Experiment gives TaC (phase not stated) a mean surface energy of 1.29 J/m² (1373 K).
Task: estimate the r²SCAN result for the (100) surface of rock-salt TaC (Fm-3m).
Answer: surface energy 1.68 J/m²

Q: What does r²SCAN give for As2BIn3N2 (Cm, No. 8)?
A: The theoretical band gap is 0.00 eV.

Q: What does HSE06 give for CsKGeBr4 (I4mm)?
A: The theoretical band gap is 1.67 eV.

Task: estimate the r2SCAN+rVV10 result for BiCa2Sb2 (P4/mbm, No. 127).
Answer: states at Fermi level with spin-orbit coupling 0.54 per eV per atom

Task: estimate the r²SCAN result for O7Sc2Ti2 (Fd-3m, No. 227).
Answer: density 4.20 g/cm³ and cohesive energy 6.88 eV/atom

Task: estimate the r²SCAN result for BaSr3 (R-3m) (remark: metallic, and in good metals electrons carry most of the heat).
Answer: bulk over shear modulus 1.55, longitudinal sound speed 2.62 km/s, transverse sound speed 1.54 km/s, mean sound speed 1.71 km/s, Debye temperature 132 K and minimum lattice thermal conductivity 0.21 W/(m K)

Q: What does r2SCAN with HSE06 band edges give for Sb_Sn in stannite BeCu2S4Sn (growth conditions giving the lowest defect formation energy)?
A: The formation energy with Fermi level in mid gap is 0.94 eV.

Task: estimate the r²SCAN result for F6PdSr (R-3, No. 148).
Answer: formation energy -2.58 eV per atom

Task: estimate the r²SCAN result for BaCuO7V2 (100) (Pnma, No. 62) (Ba-terminated, with 2 O beneath, from the bulk band edges).
Answer: surface electron affinity 3.12 eV

Q: What does r2SCAN+U give for Fe2MoO6 (P4_2/mnm, No. 136)?
A: The largest atomic moment is 3.96 μB, the magnetisation is 0.00 T and the lead of parallel spins over the best other order is -100 meV per magnetic atom.

Q: What does r²SCAN give for Mn2PdRh9 (P4/mmm, No. 123)?
A: The mean Bader basin volume (Mn) is 9.8 Å³, the mean Bader basin volume (Rh) is 14.7 Å³ and the mean Bader basin volume (Pd) is 13.9 Å³.

Q: What does r²SCAN give for IrZn8 (I4/mmm, No. 139)?
A: The unscreened plasma energy of free electrons is 7.32 eV, the least unscreened plasma energy over polarisations is 7.20 eV, the lowest plasmon is 13.86 eV, the plasmonic quality −ε1/ε2 at 633 nm is 0.86, the sunlight absorbed by an opaque piece is 28 % and the daylight through a 10 nm film is 24 %.

Q: What does PET-MAD-S 1.6 (machine-learned potential) give for ordered Sn0.125Si0.375Ge0.5 (R3m, No. 160)?
A: The formation energy is 0.06 eV per atom.

Q: What does r²SCAN give for Ca3Mg2 (P4/mbm, No. 127) (remark: metallic, and in good metals electrons carry most of the heat)?
A: The bulk over shear modulus is 2.08, the longitudinal sound speed is 4.94 km/s, the transverse sound speed is 2.67 km/s, the mean sound speed is 2.98 km/s, the Debye temperature is 272 K and the minimum lattice thermal conductivity is 0.54 W/(m K).

Q: What does SevenNet-l3i5 (machine-learned potential) give for BaBiCdCl (P4/nmm, No. 129)?
A: The elastic constant C44 is 9.59 GPa, the Poisson's ratio (Hill average) is 0.374, the longitudinal speed of sound in a polycrystal is 2.593 km/s, the transverse speed of sound in a polycrystal is 1.163 km/s and the elastic Debye temperature is 123.1 K.

Q: What does PBEsol give for ordered Ba0.25Ca0.75ZnGe (C2/m, No. 12) (uniaxial strain ∥ [001]: -0.8%)?
A: The lowest optical phonon at the zone centre (negative if imaginary) is 52.83 cm⁻¹.

Q: What does r2SCAN+rVV10 shifted to the HSE06 gap give for I3Na7O2 (Cmmm, No. 65)?
A: The onset of direct absorption at 1 per μm is 3.45 eV, the theoretical onset above band gap is 0.06 eV, the onset of direct absorption at 10 per μm is 4.76 eV, the direct absorption at 589 nm is 0.00 per μm and the efficiency of an ideal solar cell 0.5 μm thick by direct absorption is 1.5 %.

Q: What does PBEsol give for AlBeGaTe4 (I-4, No. 82) (+1.6% (001) biaxial strain)?
A: The lowest optical phonon at the zone centre (negative if imaginary) is 66.90 cm⁻¹.

Task: estimate the MACE-MPA-0 (machine-learned potential) result for IrPdGe4 (P4/mmm) (on the lattice of IrNiGe4).
Answer: lowest optical phonon at the zone centre (negative if imaginary) 67.87 cm⁻¹

Task: estimate the r²SCAN result for Pd5Sn4Sr2 (Fmmm, No. 69).
Answer: width of hyperbolic range 0.00 eV and mean interband ε2 from 800 to 2500 nm 35

Q: What does r2SCAN+U give for CoCuF6K2 (P4/mmm, No. 123)?
A: The absorption of a small sphere in water (400 to 700 nm) is 4.3 μm²/μm³ and the absorption of a small sphere in water (700 to 1350 nm) is 8.0 μm²/μm³.

Q: What does r2SCAN with HSE06's shift give for a-Si0.62Mg0.38Ox (remark: a learned potential made the glass)?
A: The theoretical Tauc gap is 6.208 eV and the refractive index at 633 nm is 1.540.

Task: estimate the PBEsol result for CuInSn6 (R-3, No. 148) (uniaxial strain ∥ [1-100]: -2.4%).
Answer: uniaxial stress, positive in tension -0.775 GPa

Task: estimate the r2SCAN+rVV10 with HSE06 band edges result for PtSeTe on HfSeS (remark: unreliable, as it has next to no gap).
Answer: electron barrier from the lower sheet into the upper 0.920 eV